Simulation summary

Q: What does r2SCAN give for Ba4Pb2Zn4B14O31 (P1, triclinic)?
A: The electron band mass is 1.20 mₑ.

Q: What does r2SCAN+U+rVV10 give for C4H12N2O6V2 (P21/c)?
A: The electron band mass is 5.20 mₑ.

Task: estimate the r2SCAN result for BaCdH2O2F2 (Pm).
Answer: electron band mass 0.48 mₑ

Q: What does r2SCAN+rVV10 give for ordered SnSe1.5S0.5 (C2, monoclinic) (remark: doubtful: it relaxed to a cell whose proportions differ from the given one's by over 8%)?
A: The electron band mass is 0.23 mₑ.

Task: estimate the r2SCAN+rVV10 result for (C6H12N10)Cl2 (P-1, triclinic).
Answer: electron band mass 1.90 mₑ

Q: What does r2SCAN+U give for Ba3ZrV2O9 (C2, monoclinic)?
A: The electron band mass is 1.70 mₑ.

Task: estimate the HSE06 result for Be6Hg2Mg3ZnTe12 (Cm, monoclinic) (remark: doubtful).
Answer: electron band mass 0.35 mₑ

Q: What does LDA give for Pb3SnMgTe5 (R3m, rhombohedral)?
A: The electron band mass is 0.14 mₑ.

Task: estimate the r2SCAN result for Ba5(AsO4)2(SO4)S (Pm, monoclinic).
Answer: electron band mass 0.52 mₑ

Q: What does r2SCAN give for RbMgAsCl6 (P312, trigonal)?
A: The electron band mass is 1.75 mₑ.

Task: estimate the r2SCAN result for Ag8SiGe3S12 (P1).
Answer: electron band mass 0.23 mₑ

Task: estimate the r2SCAN+U result for Ga2CrMoO6 (C2/c, monoclinic).
Answer: electron band mass 7.80 mₑ

Q: What does r2SCAN+rVV10 give for Ga7PAs6 (R3m, rhombohedral)?
A: The electron band mass is 0.07 mₑ.

Q: What does r2SCAN+rVV10 give for ThSe2Br2 (C2/m, monoclinic)?
A: The electron band mass is 0.63 mₑ.

Task: estimate the r2SCAN result for M'-LuTaO4 (P2/c, monoclinic) (biaxially strained by -2% in the (100) plane).
Answer: electron band mass 1.93 mₑ

Q: What does r2SCAN give for Cs2NiPu3O12 (R-3m, rhombohedral)?
A: The electron band mass is 11.00 mₑ.

Q: What does r2SCAN+rVV10 give for KSrSmBr6 (P-31c, trigonal)?
A: The electron band mass is 3.90 mₑ.

Task: estimate the r2SCAN result for Li4SmEr3Se8 (R-3m, rhombohedral).
Answer: electron band mass 0.48 mₑ

Q: What does r2SCAN give for PbRhTeO6 (P-31c, trigonal)?
A: The electron band mass is 6.10 mₑ.

Q: What does r2SCAN+rVV10 give for Ca2SnBr6 (P-31m, trigonal)?
A: The electron band mass is 1.70 mₑ.

Task: estimate the r2SCAN+rVV10 result for PbS (P6_3mc, hexagonal) (biaxially strained by +2% in the (0001) plane).
Answer: electron band mass 0.23 mₑ
When unstrained PbS (halite, Fm-3m) is measured, the electron mass is 0.16 m_e.

Task: estimate the r2SCAN result for Na2Cu2(P2O7)F2 (C2/c, monoclinic).
Answer: electron band mass 30.00 mₑ

Task: estimate the MS1 result for ordered Ba0.25Sr0.25Ca0.5O2 (C2/m, monoclinic) (remark: doubtful).
Answer: electron band mass 0.75 mₑ

Q: What does SOGGA give for InGeS3 (C2/m, monoclinic) (pressurized to 1.5 GPa)?
A: The electron band mass is 0.29 mₑ.